* Ir2CoPtSi2 in P3m1: HISS (remark: another spin order may be lower) total spin moment 2.26 μB/formula unit
* Mn2Fe2Co3 in Cm, No. 8: HSE06 (remark: another spin order may be lower) total spin moment 18.47 μB/formula unit
* KCuTiTeSe2 in Cmcm, No. 63: r2SCAN+rVV10 total spin moment 0.00 μB/formula unit
* half-Heusler LuNiSb in F-43m, No. 216: r2SCAN+rVV10 total spin moment 0.00 μB/formula unit
* NaFe5Ta4O18 in Cm, No. 8: PBE+U (remark: another spin order may be lower) total spin moment 5.01 μB/formula unit
* RhPbP in P4/nmm, No. 129: r2SCAN total spin moment 0.00 μB/formula unit
* TlCrGeCl6 in P312, No. 149: r2SCAN+U+rVV10 total spin moment 0.00 μB/formula unit
* BaAg2Se2 in P-3m1, No. 164: r2SCAN+rVV10 total spin moment 0.00 μB/formula unit